DFT results

| compound | space group | functional | result |
|---|---|---|---|
| RbGaTe2 | I-42d | DFT (PBEsol) | volume of the unit cell 585.0 Å³; number of formula units Z 4 |
| Sr2ZrTiO6 | P4/mmm | DFT (PBE) | volume of the unit cell 134.2 Å³; number of formula units Z 1; volume per atom 13.42 Å³ |
| Cd4SeS3 | Cm | DFT (PBEsol) | volume of the unit cell (16 atoms) 410.3 Å³; volume per atom 25.64 Å³ |
| LaMoSbO₆ | P312 | PBE0 | volume of the unit cell 130.2 Å³; number of atoms in the cell 9 |
| GeSiCSn | R3m | r2SCAN+rVV10 | volume of the unit cell (hexagonal axes, 12 atoms) 208.9 Å³ |
| ST12 Si | - | HSE06 hybrid DFT | volume of the unit cell (12 atoms) 216.0 Å³; volume per atom 18.00 Å³ |
| Zn₂In₂S₅ | R3m | r2SCAN+rVV10 | volume of the unit cell (hexagonal axes, 27 atoms) 583.5 Å³ |
| KMg₄Bi₃ | R3̄m | DFT-LDA | volume of the unit cell (hexagonal axes, 24 atoms) 736.2 Å³ |